DFT results

## AgFeCl3 (space group No. 148)
r2SCAN results
total spin moment: 0.00 μB/formula unit

## La2Ga2I (space group No. 194)
r²SCAN+rVV10 results
M_tot per f.u.: 0.00 μ_B

## MnFePt6 (space group No. 123)
r2SCAN results
total spin moment: 9.59 μB/formula unit

## ScMnP (space group Cmcm)
r2SCAN results
M_tot: 0.00 μB per formula unit

## Sr3Zn8 (space group No. 71)
r2SCAN results
magnetic moment: 0.00 μB per formula unit

## ScVFe4 (space group No. 216)
r2SCAN results
M_tot per f.u.: 6.19 μ_B

## nickel hydride (NiH) (space group No. 221)
r2SCAN results
magnetic moment: 0.3 μB per formula unit

## Zr9Mo4Fe (space group No. 194)
PBE results
net magnetic moment: 0.00 μB/formula unit

## Zn3InO4 (space group I-42m)
r2SCAN results
total spin moment: 0.00 μB/formula unit

## naquite (iron monosilicide)
B3LYP results
remark: in its own antiferromagnetic order
magnetic moment per formula unit: 0.00 μB

## CaYThSb3 (space group No. 44)
r2SCAN results
total magnetic moment: 0.00 μB/formula unit

## La4Rh3 (space group No. 220)
r2SCAN results
M_tot per f.u.: 0.00 μ_B

## Ca6GaSiN2 (space group No. 123)
r2SCAN results
M_tot: 0.00 μB per formula unit

## HfMnP (space group Pnma)
r2SCAN results
M_tot per f.u.: 2.1 μ_B

## CaPbCrNbO6 (space group No. 216)
PBE results
remark: another spin order may be lower
magnetic moment per formula unit: 3.0 μB

## NiAsSe (space group No. 198)
r2SCAN results
net moment per formula unit: 0.00 μB